Computed values

compound; symmetry; functional; result
Cl2O3Sb2Zn; No. 155; HSE06; theoretical VBM–CBM gap 4.55 eV
CsI3Sn; No. 62; r2SCAN+rVV10; "calculated density 4.42 g cm⁻³; energy of cohesion 2.73 eV per atom"
GaSe containing 10^17.8 Cd atoms/cm³, grown at 860 °C and anion richness 1 (0 = anion-poor, 1 = anion-rich); -; VASP (PBEsol with hybrid band edges); "log10 of the p-type carrier density in 1/cm³ 16.53; decimal logarithm of the compensation charge density in cm⁻³ 17.19; log10 of the solubility limit in cm⁻³ 17.80; dopant chemical potential relative to saturation 0.000921 eV"
TeZn; -; LDA; energy relative to wurtzite -5.84 meV/atom